Simulation summary

Ho₂Al [Pnma, orthorhombic] was studied in r2SCAN, from the Fermi surface, where its mean free-carrier plasma frequency ω_pl equals 2.52 eV.
Ni4Ga3Si [R3] was studied in r2SCAN, from the Fermi surface, where its mean free-carrier plasma frequency ω_pl equals 4.20 eV.
Within r2SCAN+rVV10, from the Fermi surface, Hf2B3 [Cmcm] is found to have a mean free-carrier plasma frequency ω_pl of 4.31 eV.
Within r2SCAN, from the Fermi surface, Na₇Cr₄O₈ [P3̄m1, trigonal] is found to have a mean free-carrier plasma frequency ω_pl of 3.28 eV.
Within r2SCAN, from the Fermi surface, Au₅CdSi [Cmcm, orthorhombic] is found to have a mean free-carrier plasma frequency ω_pl of 5.15 eV.